[DFT (PBEsol)] YCu4Zn2 (I4/mmm): cell volume (Z = 2) = 198.3 Å³, volume per atom = 14.17 Å³
[MACE-MPA-0 (machine-learned potential)] CuSn4 (Ccce): cell volume = 492.9 Å³, number of formula units Z = 4
[MACE-MPA-0 (machine-learned potential)] wurtzite SiGe (P63mc): volume of the unit cell (4 atoms) = 87.49 Å³
[DFT (r2SCAN)] Lu2Ni12P7 (P-6): cell volume = 251.6 Å³, number of formula units Z = 1, volume per atom = 11.98 Å³
[DFT (r2SCAN)] La4Ni2InB6 (R-3m): unit cell volume (hexagonal axes) = 619.3 Å³, number of atoms in the cell = 39
[WC] Y2CuAl (Fm-3m): cell volume = 351.1 Å³, number of atoms in the cell = 16
[PET-OMat-S+D3(BJ) (machine-learned potential)] CdIn2GeSbAs3 (Cm): cell volume V (Z = 2) = 454.7 Å³
[r2SCAN+U] TiW2O8 (Cm): conventional cell volume (22 atoms) = 295.9 Å³, volume per atom = 13.45 Å³
[MACE-MPA-0 (machine-learned potential)] CaTlSbBr2Cl4 (C2): unit cell volume (18 atoms) = 659.1 Å³
[DFT (PBEsol)] Rh2Sn (Pnma): unit cell volume (Z = 4) = 185.9 Å³, volume per atom = 15.49 Å³
[DFT (LDA)] Al5As2Sb3 (Imm2): cell volume = 516.3 Å³, number of formula units Z = 2
[DFT (r2SCAN)] CsLiWO4 (F-43m): unit cell volume (28 atoms) = 601.4 Å³
[MACE-MPA-0 (machine-learned potential)] FeCo2B (Pnma): unit cell volume = 152.9 Å³, number of atoms in the cell = 16
[DFT (r2SCAN)] PdSnAs (F-43m): unit cell volume (Z = 4) = 251.6 Å³
[vdW-DF-C09] 4H-Ge: conventional cell volume (8 atoms) = 189.5 Å³
[MACE-MPA-0 (machine-learned potential)] MnCoP (P-62m): cell volume (Z = 3) = 100.9 Å³, volume per atom = 11.21 Å³
[DFT (PBE)] Sn (P6_3/mmc): unit cell volume = 294.7 Å³, number of atoms in the cell = 8, volume per atom = 36.84 Å³
[DFT (r2SCAN)] BaRe2Si2 (I4/mmm): unit cell volume (10 atoms) = 206.1 Å³, volume per atom = 20.61 Å³
[DFT (r2SCAN)] B5N4As (Imm2): cell volume = 145.2 Å³, number of formula units Z = 2
[PET-OMat-S (machine-learned potential)] NpAsS (P4/nmm): unit cell volume (Z = 2) = 120.8 Å³
[r2SCAN+rVV10] scheelite-type NaReO4: unit-cell volume (Z = 4) = 319.7 Å³
[DFT (r2SCAN)] Ba2MgGa3 (P6/mmm): unit cell volume (12 atoms) = 375.2 Å³
[DFT (r2SCAN)] Nb8Co2PdSb4 (I-42m): volume of the unit cell = 545.4 Å³, number of formula units Z = 2
[MACE-MPA-0 (machine-learned potential)] Sr2ZrTiO6 (P4/mmm): unit cell volume (10 atoms) = 134.9 Å³